[r2SCAN, against HSE06's band edges] quartz (SiO2) in P3221, no. 154, Fe-for-Si substitution: defect's donor level, below the conduction-band bottom = 6.56 eV, defect's acceptor level, above the valence-band top = 2.88 eV, defect's deepest level, from the nearer band edge = 2.88 eV, peak of the defect's emission = 3.67 eV, defect's classical barrier to capture = 2.73 eV
[r2SCAN, against HSE06's band edges] Zn2SiO4-IV, Ta-for-Si substitution: defect's donor level, below the conduction-band bottom = 0.09 eV, defect's deepest level, from the nearer band edge = 0.09 eV
[r2SCAN, against HSE06's band edges] Ca5SnS6 in P-3m1, no. 164, H at an interstitial site: defect's donor level, below the conduction-band bottom = 1.25 eV, defect's acceptor level, above the valence-band top = 1.25 eV, defect's deepest level, from the nearer band edge = 1.25 eV, formation energy of interstitial H⁺ at the valence-band top = 0.63 eV
[r2SCAN, against HSE06's band edges] BaZn2O3 in Immm, interstitial H: defect's donor level, below the conduction-band bottom = 0.33 eV, defect's deepest level, from the nearer band edge = 0.33 eV, defect's acceptor level, above the valence-band top = 2.83 eV
[r2SCAN, against HSE06's band edges] Sr2Sc2O5 in Ima2, no. 46, N-for-O substitution: defect's donor level, below the conduction-band bottom = 3.29 eV, defect's acceptor level, above the valence-band top = 1.95 eV, depth of N's deepest level = 1.95 eV
[a hydrogen-like model (on r2SCAN's band mass)] PdSi64 in P-43m, no. 215, Cl at an interstitial site (remark: a hydrogen-like estimate): defect's donor level, below the conduction-band bottom = 0.04 eV, defect's deepest level, from the nearer band edge = 0.04 eV
[r2SCAN, against HSE06's band edges] orthorhombic YF3 in Pnma, no. 62, Mg at an interstitial site: defect's donor level, below the conduction-band bottom = 1.52 eV, defect's acceptor level, above the valence-band top = 9.09 eV, defect's deepest level, from the nearer band edge = 1.98 eV
[r2SCAN, against HSE06's band edges] Sc2Se3 in Fddd, no. 70, Sn-for-Se substitution: defect's donor level, below the conduction-band bottom = 0.61 eV, defect's deepest level, from the nearer band edge = 0.61 eV
[r2SCAN, against HSE06's band edges] Al2SiTe in I-42d, no. 122, Zn at an interstitial site: defect's donor level, below the conduction-band bottom = 0.79 eV, defect's deepest level, from the nearer band edge = 0.79 eV
[r2SCAN, against HSE06's band edges] InAlP2 in P-4m2, Ge on P's site: defect's donor level, below the conduction-band bottom = 2.00 eV, defect's acceptor level, above the valence-band top = 0.73 eV, defect's deepest level, from the nearer band edge = 0.73 eV, peak of the defect's emission = 1.29 eV, defect's classical barrier to capture = 1.65 eV
[r2SCAN, against HSE06's band edges] X2-Y2SiO5, Mg at an interstitial site: defect's donor level, below the conduction-band bottom = 0.99 eV, defect's deepest level, from the nearer band edge = 1.04 eV
[r2SCAN+rVV10, against HSE06's band edges] ThPI in R-3m, no. 166, Si-for-P substitution: defect's donor level, below the conduction-band bottom = 0.75 eV, defect's acceptor level, above the valence-band top = 1.04 eV, defect's deepest level, from the nearer band edge = 0.75 eV, peak energy of the acceptor's emission = 0.47 eV, defect's classical barrier to capture = 0.13 eV
[r2SCAN+rVV10, against HSE06's band edges] MgZnSn2As4 in I-4, no. 82, Cl at an interstitial site: defect's donor level, below the conduction-band bottom = 0.34 eV, defect's acceptor level, above the valence-band top = 0.76 eV, defect's deepest level, from the nearer band edge = 0.34 eV
[r2SCAN, against HSE06's band edges] MgCdSi2P4 in I-4, no. 82, Ni at an interstitial site: defect's donor level, below the conduction-band bottom = 1.52 eV, defect's deepest level, from the nearer band edge = 0.59 eV
[r2SCAN, against HSE06's band edges] Ag2HgSiTe4 in I-42m, no. 121, Be at an interstitial site: defect's donor level, below the conduction-band bottom = 0.07 eV, defect's deepest level, from the nearer band edge = 0.07 eV
[r2SCAN, against HSE06's band edges] BeGeAsP in Cc, no. 9, Pd-for-Ge substitution: defect's donor level, below the conduction-band bottom = 1.05 eV, defect's acceptor level, above the valence-band top = 0.73 eV, defect's deepest level, from the nearer band edge = 0.66 eV